DFT results

Crystal; Space group; Functional; Result
CuCoMnO4; Cmcm; PBE+U; "conventional cell volume 303.5 Å³; number of formula units Z 4; volume per atom 10.84 Å³"
ordered In0.25Ga0.25Al0.5N; R3m; r2SCAN+rVV10+SOC; "conventional cell volume (hexagonal axes) 283.7 Å³; number of atoms in the cell 24"
GaAl3P3Bi; R3m; DFT-PBEsol; "conventional cell volume (hexagonal axes) 547.2 Å³; number of formula units Z 3"
PtPdCoNi3; R3m; EAM (force field); "conventional cell volume (hexagonal axes, Z = 3) 219.0 Å³; volume per atom 12.17 Å³"